First-principles data

| crystal | space group | case | observed | method | result |
|---|---|---|---|---|---|
| monoclinic KIrCl₄F₂ | No. 15 | - | - | r²SCAN | decomposition energy (negative if stable) 16 meV/atom |
| zincblende BeS | No. 216 | - | - | MACE-MPA-0 (machine-learned potential) | atomic volume 14 Å3/atom |
| trigonal NaLaS₂ | No. 164 | - | - | r2SCAN+rVV10 | density ρ 3.69 g/cm^3; decomposition energy (negative if stable) 30 meV/atom; cohesive energy 4.98 eV/atom |
| monoclinic As₄OS₄ | No. 15 | - | - | r2SCAN+rVV10 | density ρ 3.34 g/cm^3; decomposition energy (negative if stable) 124 meV/atom; cohesive energy 3.30 eV/atom |
| purple plague (AuAl₂) | No. 225 | at 10 GPa | AuAl2 (Fm-3m) at ambient pressure: band gap 0 eV (a metal, no gap) | RPBE | calculated electronic band gap 0.0 eV |
| trigonal HfMoN | No. 156 | - | - | GGA-PBE | calculated electronic band gap 0.0 eV |
| Rb3AuSn4 | Pmmn | - | - | r2SCAN+rVV10 | density ρ 5.03 g/cm^3; decomposition energy (negative if stable) -30 meV/atom; cohesive energy 2.90 eV/atom |
| orthorhombic Pt₂TeCl₂ | No. 72 | - | - | r2SCAN+rVV10 | heat of formation -0.5 eV/atom |